{"compound": "Sr2SnS4", "space_group": "Ama2, orthorhombic", "system": "neutral Sr vacancy defect, Wyckoff position 4b (0.25, 0.19, 0.46), in the Sr-rich limit", "method": "r²SCAN+rVV10", "E_f [eV]": 6.94}
{"compound": "GdNbO4 (gadolinium orthoniobate)", "space_group": "P2/c, monoclinic", "system": "T/K = 600", "method": "r²SCAN", "cubic-to-harmonic force ratio in percent at classical thermal displacements": 20, "percentage contribution of four-phonon processes to the scattering of heat-carrying phonons": 8, "coherences' conductivity κ_C as a percentage of total lattice thermal conductivity": 16}
{"compound": "4H-carborundum", "system": "pair made of a F dopant on a C site and a vanadium dopant on a Si site", "method": "HSE06", "remark": "F_C–V_Si(+4) may not be converged", "pairing energy (p-type limit, E_F = E_v, energy cost of separating the pair) [eV]": -0.20}
{"compound": "MgMn2S4", "space_group": "I41/amd", "method": "r²SCAN", "net spin moment [Bohr magnetons per atom]": 0.00}